{"compound": "TcCs2Br5F", "space_group": "I4mm", "method": "r2SCAN+rVV10", "CBM effective mass [m0]": 20.00}